Calculated properties

formula	space group	theory	result
Y2Zn2O5	Pc	DFT (r2SCAN)	cell volume V 953.3 Å³; number of atoms in the cell 72
NaCa2TcO5	Immm	DFT (r2SCAN)	cell volume (Z = 2) 240.3 Å³; volume per atom 13.35 Å³
ZrMgAc₂O₆	P2₁/m	DFT (r2SCAN)	cell volume 279.8 Å³; number of atoms in the cell 20
TiTaSi₂As₂	P4mm	WC	unit cell volume (Z = 1) 94.09 Å³; volume per atom 15.68 Å³
Cu₂SiS₃	Imm2	BEEF-vdW	unit-cell volume (12 atoms) 218.8 Å³
GaAs	P4₂/mnm	DFT (r2SCAN)	cell volume V 192.1 Å³; number of atoms in the cell 8
La2NiGa10	I4/mmm	DFT (r2SCAN)	unit cell volume (Z = 2) 491.9 Å³
ScTlSe₂	R-3m	r2SCAN+rVV10	cell volume (hexagonal axes) 307.7 Å³; number of formula units Z 3; volume per atom 25.64 Å³